* TeSO4 (Cc): DFT-r2SCAN hole effective mass mh* at 14° from the (001) normal 1.7 m_0, hole eff. mass (14° from a) 3.4 m_0, hole effective mass along the b axis 17 m_0
* In0.0625Al0.9375As/In0.5Al0.5P on GaAs(110): HSE06 with spin–orbit coupling Ev(In0.0625Al0.9375As) - Ev(In0.5Al0.5P) 0.279 eV, calculated energy gap of In0.0625Al0.9375As 1.90 eV, calculated energy gap of In0.5Al0.5P 2.17 eV
* Ba3Ga2Sn7 (P2/m): DFT-r2SCAN optical absorption per unit volume of a small spherical particle in water between 400 and 700 nm 15 μm²/μm³, optical absorption per unit volume of a small spherical particle in water between 700 and 1350 nm 4.5 μm²/μm³
* IrCr4W (F-43m): DFT-r2SCAN magnon bandwidth 151 meV
* Al4Ho5 (P6_3/mcm): DFT-r2SCAN bandwidth of hyperbolic dispersion 0.00 eV, metric chroma (C*) 12, CIELAB lightness 80, a* 3, b* value 12, lowest plasma energy ħω_p over all polarisations 1.64 eV
* Ta5GaP2 (I4/mcm): DFT-r2SCAN DOS at the Fermi level (SOC included) 0.43 per eV per atom
* ZrPt5Si (P4/mmm): DFT-r2SCAN real part of the dielectric constant at a wavelength of 633 nm 12, ε2 at 633 nm 37
* niobium oxide trichloride (P-42_1m): r2SCAN and r2SCAN+rVV10 total (electronic + ionic) dielectric constant 6.9
* Rb4Ce3HfSe8 (R-3m): r2SCAN+rVV10 Ce 5d PDOS at EF (states/eV/Ce atom) 0.49, Ce 4f PDOS at EF (states/eV/Ce atom) 1.02, Hf 5d PDOS at EF (states/eV/Hf atom) 2.12, Se 4p PDOS at EF (states/eV/Se atom) 0.051
* α-copper(II) diphosphate, neutral vacancy on the O sublattice, at (0.16, 0.35, 0.12), Wyckoff 8f, μ_O at the O-rich limit: DFT-r2SCAN formation energy before geometry optimization 4.46 eV, change in total magnetic moment 0.0 Bohr magnetons
* C17H14O2 (Cc): r2SCAN+rVV10 volume 9.2 Å^3/atom
* OsCuBaO6 (C2): DFT-r2SCAN electron effective mass along the b axis 4.3 m_0, electron m* at 4° relative to the a axis 4.5 m_0, electron effective mass at 4° from the normal to the ab plane 13 m_0
* NpZnCsTe3 (Cmcm): r2SCAN+rVV10 shifted to the HSE06 gap calculated onset–gap separation (E_onset − E_gap) 0.13 eV, direct absorption onset at α = 10 μm⁻¹ 2.52 eV, direct-transition absorption coefficient α(589 nm) 8.7 per μm, ideal solar conversion efficiency of a 0.5 micron thick PV cell without phonon-assisted absorption 27.2 %
* Cu3AgTi2 (11-20) surface (P3m1), 5.4-Å-thick slab: vdW-DF2 (remark: doubtful: it includes the strain energy of another functional's geometry) surface energy 0.99 J/m2
* C54 TiSi2 (Fddd): DFT-r2SCAN single-crystal elastic constant C44 78.9 GPa, single-crystal elastic constant C55 112 GPa, single-crystal elastic constant C66 122 GPa
* YNiCu (Pmma): DFT-r2SCAN (remark: metallic, and in good metals electrons carry most of the heat) ratio of bulk to shear moduli (K/G) 4.13, vl 4.39 km s⁻¹, transverse elastic wave velocity vt 1.88 km s⁻¹, average acoustic velocity 2.12 km s⁻¹, Debye temperature TD 243 K, κ_min 0.67 W m-1 K-1